Simulation summary

Y₄NiB₁₄ [P4/mnc, #128] by r2SCAN => electric field gradient Vzz at Y -5.29 ×10²¹ V/m², η of the EFG at Y 0.29, electric field gradient Vzz at Ni 4.98 ×10²¹ V/m², η of the EFG at Ni 0.00, magnitude of e²qQ/h at the Ni site 19.5 MHz, highest nuclear quadrupole resonance frequency of nickel 9.75 MHz
Ti₄N₃S [P6₃/mmc, #194] by r2SCAN => electric field gradient Vzz at S 3.99 ×10²¹ V/m², η of the EFG at S 0.00, magnitude of e²qQ/h at the S site 6.69 MHz, highest nuclear quadrupole resonance frequency of sulfur 3.35 MHz
BiPtF₇ [P2₁/c, #14] by r2SCAN => electric field gradient Vzz at Bi -13.0 ×10²¹ V/m², η of the EFG at Bi 0.31, magnitude of e²qQ/h at the Bi site 132 MHz, highest nuclear quadrupole resonance frequency of bismuth 21.9 MHz
CuInHfTe₃ [P2₁/m, #11] by r2SCAN+rVV10 => electric field gradient Vzz at Cu 1.82 ×10²¹ V/m², η of the EFG at Cu 0.09, magnitude of e²qQ/h at the Cu site 9.68 MHz, highest nuclear quadrupole resonance frequency of copper 4.85 MHz, electric field gradient Vzz at In 3.84 ×10²¹ V/m², η of the EFG at In 0.04